DFT results

PET-MAD-S 1.6 (machine-learned potential) run on CuSi3Y (space group P2/m) finished: unit cell volume (Z = 2) = 170.0 Å³, volume per atom = 17.00 Å³
r²SCAN run on B2Ba2CaS3Se3 (space group P1) finished: conventional cell volume (Z = 1) = 285.3 Å³, volume per atom = 25.94 Å³
PET-OMat-S (machine-learned potential) run on W3MoGeSi7 (space group Pm) finished: cell volume = 166.3 Å³, number of formula units Z = 1
r²SCAN run on BaO2Tl2 (space group R-3m) finished: volume of the conventional unit cell (hexagonal axes) = 346.2 Å³, number of formula units Z = 3
SevenNet-0 (machine-learned potential) run on Br5Ca2ClLi2 (space group P1) finished: cell volume V = 284.3 Å³, number of formula units Z = 1, volume per atom = 28.43 Å³
PET-OMat-S (machine-learned potential) run on Hf2NbSn (space group Cmcm) finished: cell volume = 332.0 Å³, number of formula units Z = 4
r2SCAN0 run on monoclinic Dy2O3 (space group C2/m) finished: unit cell volume (Z = 6) = 405.6 Å³
PET-OMat-S (machine-learned potential) run on Heusler AlPd2Ti finished: unit cell volume = 244.9 Å³, number of formula units Z = 4
GGA-PBEsol run on Mg2AgH5 (space group Cmcm) finished: volume of the unit cell (Z = 4) = 339.4 Å³, volume per atom = 10.61 Å³
r²SCAN run on N2TaW (space group Pmn2_1) finished: cell volume V = 98.66 Å³, number of formula units Z = 2
r²SCAN run on CsNiO (space group Cmcm) finished: cell volume (Z = 4) = 301.8 Å³
SCAN run on GeO6Sr2Zr (space group I4/m) finished: unit-cell volume (20 atoms) = 247.6 Å³
PET-OMAD-S (machine-learned potential) run on A15 GaNb3 finished: conventional cell volume (Z = 2) = 134.4 Å³
HSE run on As2Ga4PSb (space group R3m) finished: volume of the conventional unit cell (hexagonal axes) = 569.1 Å³, number of formula units Z = 3
r2SCAN+rVV10 run on Al3CaLiN4 (space group I4_1/a) finished: conventional cell volume (144 atoms) = 1583 Å³
PET-OMAD-S (machine-learned potential) run on BiLuO2S (space group P3m1) finished: unit-cell volume = 83.19 Å³, number of formula units Z = 1, volume per atom = 16.64 Å³